## Ti3GeO8 [C222, #21], gap: HSE06, wavelength: 589, thickness: 500
an independent-particle absorption spectrum (r2SCAN, shifted to HSE06's gap) results
calculated height of the onset of absorption above the band gap: 0.24 eV
refractive index at 589 nm: 2.28
birefringence at 589 nm: 0.010

## Cs2LiTaO4 [Pca2_1, #29], gap: HSE06, wavelength: 470, thickness: 500
an independent-particle absorption spectrum (r2SCAN, shifted to HSE06's gap) results
calculated height of the onset of absorption above the band gap: 0.62 eV
refractive index at 470 nm: 1.81
birefringence at 470 nm: 0.002